Calculated properties

With r²SCAN+rVV10, we obtain for Rb2 Se2 [P-62m] an energy above the hull (EAH) of 14 meV per atom, an atomization energy per atom of 2.87 eV atom⁻¹ and a density of 3.58 g/cm^3.

With hybrid DFT (HSE06), we obtain for Au2 P2 Sr1 [I4/mmm] a heat of formation of -0.5 eV atom⁻¹.

Calculations on Si on N's site next to a vacancy of N in beta-Si3N4 [P63/m] with PBE0 yield a complex binding energy for Si<sub>N</sub><sup>2+</sup> + V<sub>N</sub><sup>+</sup> -> (Si<sub>N</sub>-V<sub>N</sub>)<sup>3+</sup> (energy cost of separating the pair) of -0.07 eV, a complex binding energy for Si<sub>N</sub><sup>+</sup> + V<sub>N</sub><sup>+</sup> -> (Si<sub>N</sub>-V<sub>N</sub>)<sup>2+</sup> (energy cost of separating the pair) of 0.05 eV, a complex binding energy for Si<sub>N</sub><sup>+</sup> + V<sub>N</sub><sup>0</sup> -> (Si<sub>N</sub>-V<sub>N</sub>)<sup>+</sup> (energy cost of separating the pair) of 1.17 eV, a complex binding energy for Si<sub>N</sub><sup>+</sup> + V<sub>N</sub><sup>-</sup> -> (Si<sub>N</sub>-V<sub>N</sub>)<sup>0</sup> (energy cost of separating the pair) of 2.34 eV, a complex binding energy for Si<sub>N</sub><sup>-</sup> + V<sub>N</sub><sup>-</sup> -> (Si<sub>N</sub>-V<sub>N</sub>)<sup>2-</sup> (energy cost of separating the pair) of 1.54 eV and a complex binding energy for Si<sub>N</sub><sup>-</sup> + V<sub>N</sub><sup>2-</sup> -> (Si<sub>N</sub>-V<sub>N</sub>)<sup>3-</sup> (energy cost of separating the pair) of 1.15 eV.

With HSEsol, we obtain for Au2 Co3 Mn2 N1 Ni1 [Fmm2] (ε<sub>biax</sub> = -2.25% in the (001) plane, all other strains zero) a highest spin moment of any atom of 3.550 Bohr magnetons.

Calculations on C22H32CuF2N4O6 [P-1] with r²SCAN+rVV10 yield an average atomic basin volume of nitrogen from Bader analysis of 11.1 Å^3, an average atomic basin volume of hydrogen from Bader analysis of 5.2 Å^3, an average atomic basin volume of copper from Bader analysis of 10.1 Å^3, an average atomic basin volume of carbon from Bader analysis of 9.0 Å^3, an average atomic basin volume of oxygen from Bader analysis of 15.9 Å^3 and an average atomic basin volume of fluorine from Bader analysis of 16.6 Å^3.

With DFT (r2SCAN), we obtain for a (110) slab of frankdicksonite (barium difluoride) (BaF<sub>2</sub>-terminated, with BaF<sub>2</sub> beneath) a surface energy of 0.5 J m-2. When BaF2 (fluorite, Fm-3m) is measured, the surface energy is 0.28 J/m² (controlled cleavage).

With DFT (PBEsol), we obtain for Ag1 La1 Sb2 [P4/nmm] a heat of formation of -0.8 eV atom⁻¹.

With RPA+ on r²SCAN's orbitals, we obtain for diffusion of interstitial B in rhombohedral lithium metatantalate (charge state +3) (remark: this method missed its lab check) an activation energy for migration along [1 2 -1] of 1.19 eV.

Calculations on O12 Pu1 Tm6 [R-3] with DFT (r2SCAN) yield a CBM effective mass of 32.00 mₑ.

With DFT (r2SCAN), we obtain for LaMoMnSi2 [I-4m2] a V<sub>zz</sub> at the Si nucleus of -2.86 ×10²¹ V/m² and an EFG asymmetry parameter η at the Si site of 0.86.

Calculations on Ni1 O8 P2 Sb1 [P2<sub>1</sub>/m] with r²SCAN+U yield a bulk elastic modulus of 56 GPa.

With DFT (r2SCAN), we obtain for La1 O6 Ru1 Sr1 Zn1 [Pc] an rms displacement of O along the a axis at 298 K of 0.087 Å, a root-mean-square displacement of oxygen atoms along b at 298 K of 0.091 Å and a 298 K rms displacement ⟨u_c²⟩^(1/2) of oxygen atoms of 0.090 Å.

With AM05, we obtain for a neutral H interstitial in VRuCoSi3 [R3m] (24-atom cell) a N(E) within ~0.4 eV of E<sub>F</sub> of 0.542 states/eV per atom.

With r²SCAN+rVV10 with HSE06 band edges, we obtain for a Se<sub>S</sub> center in Nb2 P1 S10 [P2<sub>1</sub>2<sub>1</sub>2] (4c site (0.17, 0.11, 0.6)) a (0/−) acceptor level above the valence band of 2.22 eV and a (0/−) acceptor level below the conduction band of 0.13 eV.

With DFT (r2SCAN), we obtain for B1 Pt3 Y1 [P2<sub>1</sub>/m] a maximum ρλ over the transport axes of 53.6 ×10⁻¹⁶ Ω m².

Calculations on TlAgHg2Cl8 [P-1] with r²SCAN+rVV10 yield a m<sub>dh</sub>* of 3.8 mₑ, an effective density of states at the valence band edge at 300 K of 1.9e+20 cm^-3 and an energy offset between the first and second valence bands of 0.34 eV.

With DFT (r2SCAN), we obtain for Ag3 Au4 Sn2 [P-1] an optical dielectric constant (real part, 633 nm) of -17 and an imaginary dielectric function ε<sub>2</sub>(633 nm) of 18.

With r²SCAN+rVV10, we obtain for AlGeBr5 [Cc] an average net Bader charge per Al atom of 2.35 e, an average net Bader charge per Ge atom of 1.02 e and an average net Bader charge per Br atom of -0.67 e.

Calculations on Al4 Ba3 Pt4 [Cmcm] with DFT (r2SCAN) yield a mean on-site force constant Φ<sub>ii</sub> of Ba of 51 N/m, a mean on-site force constant Φ<sub>ii</sub> of Pt of 99 N/m and a mean on-site force constant Φ<sub>ii</sub> of Al of 117 N/m.

With DFT (PBEsol), we obtain for Ag2 Ca1 S1 Si1 Te3 [Cm] (remark: doubtful) a mean clamped-ion dielectric constant of 8.996 and a zero-frequency electronic refractive index (directional average) of 2.999.

Calculations on Cu2SiSe2S [Cmc21] with DFT (r2SCAN) yield an average LO phonon energy of 40 meV.

Calculations on α-PbO2-type tin(IV) oxide with DFT (r2SCAN) yield a mean on-site force constant Φ<sub>ii</sub> of Sn of 412 N/m and a mean on-site force constant Φ<sub>ii</sub> of O of 239 N/m.

Calculations on O vacancy in cubic BaZrO3 [Pm-3m] with hybrid DFT (HSE06) (remark: further charges may be stable) yield a (2+/+) double donor level above the valence band of 3.35 eV, a (2+/+) double donor level below the conduction band of 1.33 eV, a (+/0) donor level above the valence band of 4.23 eV and a (+/0) donor level below the conduction band of 0.46 eV.

Calculations on O7 Sn1 Th3 [P4/nmm] with DFT (r2SCAN) yield a G-modulus of 61 GPa and a Young's modulus E of 149 GPa.

With HSE06+BSE, we obtain for Br2 H6 S1 Se1 [R3m] (-1% biaxial strain parallel to (0001)) an E<sub>B</sub> of the lowest-lying direct exciton of 0.777 eV, an energy of the lowest optically active exciton of 4.868 eV and an index of refraction at 589 nm (excitons included) of 2.247.

With PBEsol+DMFT, we obtain for gamma-MoC [P-6m2] a highest long-lived on-site d-electron moment in the paramagnetic (PM) phase of 0.030 Bohr magnetons, an instantaneous d-shell moment (maximum over sites) of 1.704 Bohr magnetons and a quasiparticle mass enhancement 1/Z of 1.061.

With r²SCAN+rVV10, we obtain for K3 Sc1 Se6 Tm2 [C2/m] an average volume per atom of 27 Å3/atom.

With DFT (r2SCAN), we obtain for K1 La2 Nb1 O6 [C2/m] (temp. 600 K) a 50% quantile of the κ<sub>L</sub>-weighted phonon frequency distribution of 53 1/cm and a 90% quantile of the κ<sub>L</sub>-weighted phonon frequency distribution of 221 1/cm.

Calculations on Mg1 O6 Sc2 Sn1 [R3] with r²SCAN with spin–orbit coupling yield a r2SCAN gap with SOC of 4.54 eV.

Calculations on a Cu<sub>Au</sub> center in Au2 Nb1 [Cmcm] (1 in every 24 substituted) with vdW-DF yield a N(E) within ~0.4 eV of E<sub>F</sub> of 0.651 states/eV per atom.

Calculations on Ag5 Cl2 S4 V1 [Amm2] with DFT (r2SCAN) yield a bulk modulus divided by modulus of rigidity of 6.40, a compressional wave velocity of 3.53 km s⁻¹, a shear sound velocity of 1.27 km s⁻¹, an average elastic wave velocity v<sub>m</sub> of 1.44 km s⁻¹, a Θ<sub>D</sub> of 154 K and a minimum lattice thermal conductivity κ<sub>min</sub> of 0.43 W/mK.

Calculations on a N<sub>O</sub> center in K1 Li4 Nb1 O5 [P-1] (2i Wyckoff site with reduced coordinates (0.42, 0.71, 0.87)) with r²SCAN with HSE06 band edges (remark: further charges may be stable) yield a (3+/2+) triple donor level above the valence band of 0.78 eV, a (3+/2+) triple donor level below the conduction band of 4.81 eV, a (2+/0) transition level above the valence band of 1.38 eV, a (2+/0) transition level below the conduction band of 4.21 eV, a (0/−) acceptor level above the valence band of 1.95 eV and a (0/−) acceptor level below the conduction band of 3.64 eV.